DFT results

r²SCAN with HSE06 band edges gives an oxygen self-interstitial (O<sub>i</sub>) in CaZnO<sub>2</sub> (calcium zinc oxide) [No. 33] (in the growth environment that most promotes this defect) an energy of defect formation with the Fermi level at the gap centre of 2.08 eV.

r²SCAN with HSE06 band edges gives cobalt substituting for molybdenum (Co<sub>Mo</sub>) in Y<sub>2</sub>Mo<sub>4</sub>O<sub>15</sub> (yttrium molybdenum oxide) [No. 14] (Wyckoff site 4e at 0.12, 0.1, 0.16, growth conditions giving the lowest defect formation energy) an energy of defect formation with the Fermi level at the gap centre of 4.56 eV.

r²SCAN with HSE06 band edges predicts that aluminum substituting for magnesium (Al<sub>Mg</sub>) in sodalite-type Mg<sub>4</sub>P<sub>6</sub>N<sub>12</sub>S (in the growth environment that most promotes this defect) has an energy of defect formation with the Fermi level at the gap centre of 0.49 eV.

r²SCAN with HSE06 band edges gives a vanadium vacancy (Vac<sub>V</sub>) in AlV<sub>3</sub>O<sub>9</sub> (aluminum vanadium oxide) [No. 15] (8f position, fractional coordinates 0.12, 0.1, 0.18, synthesis conditions most favouring the defect) (remark: further charges may be stable) an energy of defect formation with the Fermi level at the gap centre of 5.14 eV.

r²SCAN with HSE06 band edges gives an oxygen vacancy (V<sub>O</sub>) in YScO<sub>2</sub>Se [No. 11] (Wyckoff site 2e at 0.97, 0.25, 0.1, growth conditions giving the lowest defect formation energy) (remark: further charges may be stable) an energy of defect formation with the Fermi level at the gap centre of 0.11 eV.

r²SCAN with HSE06 band edges predicts that a fluorine vacancy (V<sub>F</sub>) in α-AlF<sub>3</sub> (in the growth environment that most promotes this defect) has an energy of defect formation with the Fermi level at the gap centre of 0.02 eV.

r²SCAN+rVV10 with HSE06 band edges predicts that indium substituting for cadmium (In<sub>Cd</sub>) in CdBeTe<sub>2</sub> (cadmium beryllium telluride) [No. 122] (in the growth environment that most promotes this defect) has an energy of defect formation with the Fermi level at the gap centre of 0.67 eV.

r²SCAN with HSE06 band edges gives Ho on La's site in La2Ti2O7 [P21] (site 2a at 0.28 0.1 0.61, in the growth that favours it most) (remark: further charges may be stable) an energy of defect formation with the Fermi level at the gap centre of 0.30 eV.

r²SCAN+rVV10 with HSE06 band edges predicts that magnesium substituting for aluminum (Mg<sub>Al</sub>) in Cu<sub>2</sub>GaAlTe<sub>4</sub> (copper gallium aluminum telluride) [No. 82] (in the growth environment that most promotes this defect) has an energy of defect formation with the Fermi level at the gap centre of -0.01 eV.

r²SCAN with HSE06 band edges gives lithium substituting for magnesium (Li<sub>Mg</sub>) in Sr<sub>3</sub>MgPtO<sub>6</sub> (strontium magnesium platinum oxide) [No. 167] (in the growth environment that most promotes this defect) (remark: further charges may be stable) an energy of defect formation with the Fermi level at the gap centre of -1.00 eV.

r²SCAN+rVV10 with HSE06 band edges predicts that an indium vacancy (V<sub>In</sub>) in AgInGeTe<sub>4</sub> [No. 82] (in the growth environment that most promotes this defect) (remark: further charges may be stable) has an energy of defect formation with the Fermi level at the gap centre of 1.04 eV.

r²SCAN with HSE06 band edges gives yttrium substituting for polonium (Y<sub>Po</sub>) in PoO<sub>2</sub> [No. 225] (in the growth environment that most promotes this defect) (remark: further charges may be stable) an energy of defect formation with the Fermi level at the gap centre of 0.28 eV.

r²SCAN with HSE06 band edges predicts that an oxygen vacancy (V<sub>O</sub>) in K<sub>4</sub>B<sub>10</sub>O<sub>15</sub>(OH)<sub>4</sub> [No. 15] (8f position, fractional coordinates 0.02, 0.21, 0.63, synthesis conditions most favouring the defect) (remark: further charges may be stable) has an energy of defect formation with the Fermi level at the gap centre of 3.43 eV.

r²SCAN+rVV10 with HSE06 band edges gives sulfur on the cadmium site (S<sub>Cd</sub>) in ordered Hg<sub>0.5</sub>Cd<sub>0.5</sub>S [No. 33] (in the growth environment that most promotes this defect) (remark: further charges may be stable) an energy of defect formation with the Fermi level at the gap centre of 1.70 eV.

r²SCAN+rVV10 with HSE06 band edges gives titanium substituting for niobium (Ti<sub>Nb</sub>) in Ag<sub>3</sub>NbSe<sub>2</sub>S<sub>2</sub> [No. 35] (in the growth environment that most promotes this defect) an energy of defect formation with the Fermi level at the gap centre of 0.18 eV.

r²SCAN with HSE06 band edges gives nitrogen substituting for oxygen (N<sub>O</sub>) in Y<sub>6</sub>TeO<sub>12</sub> [No. 148] (18f position, fractional coordinates 0.04, 0.18, 0.89, synthesis conditions most favouring the defect) an energy of defect formation with the Fermi level at the gap centre of 3.45 eV.

r²SCAN+rVV10 with HSE06 band edges predicts that an interstitial H atom in Ag2MgSiTe4 [I-42m, No. 121] (growth conditions giving the lowest defect formation energy) has an energy of defect formation with the Fermi level at the gap centre of 1.48 eV.

r²SCAN with HSE06 band edges gives lithium on the titanium site (Li<sub>Ti</sub>) in Li<sub>2</sub>Ti<sub>6</sub>O<sub>13</sub> (lithium titanium oxide) [No. 12] (4i, frac. coords. 0.23 0 0.77, growth conditions minimizing the defect's E<sub>form</sub>) an energy of defect formation with the Fermi level at the gap centre of 2.09 eV.

r²SCAN with HSE06 band edges gives a substitutional silicon impurity (Si<sub>Ge</sub>) in diamond-cubic Ge (in the growth environment that most promotes this defect) an energy of defect formation with the Fermi level at the gap centre of 0.06 eV.

r²SCAN+rVV10 with HSE06 band edges predicts that a hydrogen vacancy (V<sub>H</sub>) in CaBr<sub>2</sub>·6H<sub>2</sub>O [No. 150] (Wyckoff site 6g, x = 0.1, y = 0.42, z = 0.1, growth conditions minimizing the defect's E<sub>form</sub>) has an energy of defect formation with the Fermi level at the gap centre of 0.49 eV.

r²SCAN+rVV10 with HSE06 band edges predicts that cobalt substituting for scandium (Co<sub>Sc</sub>) in ScInTe<sub>3</sub> (scandium indium telluride) [No. 36] (in the growth environment that most promotes this defect) has an energy of defect formation with the Fermi level at the gap centre of 0.86 eV.

r²SCAN+rVV10 with HSE06 band edges predicts that W on Sb's site in CuSbS3 [R-3] (in the growth that favours it most) has an energy of defect formation with the Fermi level at the gap centre of 1.19 eV.

r²SCAN with HSE06 band edges predicts that Fe vacancy in Ta2FePtSn2 [I-42d] (in the growth that favours it most) (remark: further charges may be stable) has an energy of defect formation with the Fermi level at the gap centre of 2.80 eV.

r²SCAN with HSE06 band edges gives interstitial O in zircon-type ScPO4 [I41/amd] (in the growth that favours it most) (remark: further charges may be stable) an energy of defect formation with the Fermi level at the gap centre of 4.05 eV.

r²SCAN with HSE06 band edges predicts that Ge vacancy in Cu2GeS3 [Imm2] (in the growth that favours it most) (remark: further charges may be stable) has an energy of defect formation with the Fermi level at the gap centre of 2.73 eV.

r²SCAN with HSE06 band edges predicts that carbon substituting for nitrogen (C<sub>N</sub>) in ordered In<sub>0.5</sub>Al<sub>0.5</sub>N [No. 26] (2a position, fractional coordinates 0, 0.19, 0.59, equilibrated with the crystal's decomposition phases) has an energy of defect formation with the Fermi level at the gap centre of 3.70 eV.

r²SCAN with HSE06 band edges predicts that fluorine substituting for sulfur (F<sub>S</sub>) in Mg<sub>2</sub>HgS<sub>3</sub> (magnesium mercury sulfide) [No. 43] (Wyckoff position 16b at (0.01, 0.08, 0.88), most favourable chemical potential limit for the defect) has an energy of defect formation with the Fermi level at the gap centre of 0.76 eV.

r²SCAN with HSE06 band edges predicts that hydrogen in an interstitial position (H<sub>i</sub>) in ZnAs (zinc arsenide) [No. 61] (in the growth environment that most promotes this defect) has an energy of defect formation with the Fermi level at the gap centre of 1.78 eV.

r²SCAN+rVV10 with HSE06 band edges predicts that strontium on the indium site (Sr<sub>In</sub>) in Sr<sub>3</sub>In<sub>2</sub>P<sub>4</sub> (strontium indium phosphide) [No. 58] (in the growth environment that most promotes this defect) has an energy of defect formation with the Fermi level at the gap centre of 1.37 eV.

r²SCAN with HSE06 band edges predicts that an oxygen vacancy (V<sub>O</sub>) in Ca<sub>5</sub>Ga<sub>6</sub>O<sub>14</sub> (calcium gallium oxide) [No. 36] (Wyckoff position 8b at (0.16, 0.15, 0.91), most favourable chemical potential limit for the defect) (remark: further charges may be stable) has an energy of defect formation with the Fermi level at the gap centre of -0.01 eV.

r²SCAN with HSE06 band edges predicts that C on O's site in V2O3(SeO4)2 [C2/c] (site 8f at 0.24 0.15 0.28, in equilibrium with the phases into which the crystal would decompose) (remark: further charges may be stable) has an energy of defect formation with the Fermi level at the gap centre of 2.67 eV.

r²SCAN with HSE06 band edges gives magnesium substituting for lithium (Mg<sub>Li</sub>) in β-Li<sub>3</sub>PO<sub>4</sub> [No. 31] (at (0, 0.16, 0) on Wyckoff site 2a, growth optimized to form this defect) an energy of defect formation with the Fermi level at the gap centre of 0.39 eV.